First-principles data

Compound	Space group	Method	Result
Nb-Cd compound Nb5Cd	#65	PET-MAD-S 1.6 (machine-learned potential)	unit cell volume (Z = 2) 221.9 Å³
AlSnTe2	P4/mmm	LAK	volume of the unit cell (Z = 1) 122.3 Å³
Ti3MoIr2	Cmmm	PET-OMat-S (machine-learned potential)	cell volume V (12 atoms) 182.3 Å³; volume per atom 15.19 Å³
Li6NSb	P-6m2	PET-OMat-S (machine-learned potential)	conventional cell volume (Z = 1) 117.0 Å³
LuAlB2O6	R-3	MACE-MPA-0 (machine-learned potential)	cell volume (hexagonal axes, 30 atoms) 285.9 Å³
MoSTe3W	#6	r2SCAN+D3(BJ)	volume of the unit cell (6 atoms) 143.5 Å³
strontium cadmium bismuth antimonide (SrCdBiSb)	#139	r2SCAN+rVV10	conventional cell volume 484.2 Å³; number of formula units Z 4; volume per atom 30.26 Å³
Cs2S3Te	#14	r2SCAN+rVV10	unit cell volume (24 atoms) 875.3 Å³
Y-Pd-Sn compound YPd2Sn2	#129	DFT (PBEsol)	unit cell volume 211.4 Å³; number of formula units Z 2
yttrium gallium aluminum nitride (YGa3Al4N8)	#8	r2SCAN meta-GGA	volume of the conventional unit cell 373.0 Å³; number of atoms in the cell 32
Sr-Ag-In compound Sr2Ag3In6	#189	r2SCAN meta-GGA	unit cell volume (Z = 1) 290.1 Å³; volume per atom 26.37 Å³
zinc-blende GeSn	-	SevenNet-0 (machine-learned potential)	unit cell volume 240.0 Å³; number of formula units Z 4
zirconium titanium fluoride (ZrTiF6)	#225	r2SCAN+U	volume of the unit cell 564.2 Å³; number of formula units Z 4
BaCuScSeTe2	#36	MACE-MPA-0 (machine-learned potential)	unit cell volume (Z = 4) 683.1 Å³; volume per atom 28.46 Å³
vanadium niobium nitride (V3NbN4)	#221	r2SCAN meta-GGA	unit cell volume 73.95 Å³; number of atoms in the cell 8
Hf-Pd-Pt-Al compound HfPdPtAl	#216	DFT-LDA	unit-cell volume 252.7 Å³; number of atoms in the cell 16
CaAu2GeS2Se2	C2	MACE-MPA-0+D3(BJ) (machine-learned potential)	cell volume V (16 atoms) 390.5 Å³
platinum lead fluoride (PtPbF6)	#148	HSE06 hybrid DFT	cell volume V (hexagonal axes) 437.6 Å³; number of formula units Z 3
cesium gold hydride (Cs2AuH2)	#164	rev-vdW-DF2	unit cell volume 182.6 Å³; number of atoms in the cell 5; volume per atom 36.52 Å³
Hf-Ta-Nb compound HfTa3Nb4	#123	HSE06 hybrid DFT	volume of the conventional unit cell 147.8 Å³; number of formula units Z 1
Nd-Co-In compound Nd2Co2In	#127	r2SCAN meta-GGA	volume of the unit cell (Z = 2) 223.4 Å³
barium neptunium molybdenum oxide (Ba2NpMoO6)	#87	r2SCAN+U	volume of the conventional unit cell 305.0 Å³; number of atoms in the cell 20
SrRhO3	P63/mmc	HSE06 hybrid DFT	volume of the conventional unit cell 130.3 Å³; number of formula units Z 2
lead mercury sulfide (PbHgS2)	#12	r2SCAN+rVV10	conventional cell volume (8 atoms) 186.5 Å³
calcium lead telluride (Ca3PbTe4)	#221	r2SCAN+rVV10	volume of the conventional unit cell 261.8 Å³; number of atoms in the cell 8
Ta-Co-Ni-Al compound Ta2Co5NiAl4	#139	r2SCAN meta-GGA	unit-cell volume (Z = 2) 292.1 Å³
GePbC	I41md	DFT-LDA	unit-cell volume 238.0 Å³; number of formula units Z 4
iridium tin sulfide (IrSnS)	#14	HSE06 hybrid DFT	cell volume V (Z = 4) 222.9 Å³
Li-Lu-Zn compound LiLuZn	#189	HSE06 hybrid DFT	unit cell volume (9 atoms) 186.9 Å³; volume per atom 20.76 Å³
potassium magnesium tin telluride (K2MgSnTe4)	#121	WC	cell volume V (16 atoms) 525.6 Å³
lutetium manganese gallium germanide (LuMn6GaGe5)	#183	DFT (PBE)	volume of the unit cell 187.2 Å³; number of formula units Z 1
Pt2Mo-type MoNi2	Immm	vdW-DF-cx	volume of the conventional unit cell (Z = 2) 71.96 Å³; volume per atom 11.99 Å³